Calculations on Rb2Y2TiSe6 (rubidium yttrium titanium selenide) (C2/m, no. 12) with r2SCAN+rVV10 yield a mean Rb Bader volume of 28.8 Å^3, a mean Y Bader volume of 15.0 Å^3, a mean Ti Bader volume of 10.0 Å^3 and a mean Se Bader volume of 37.2 Å^3.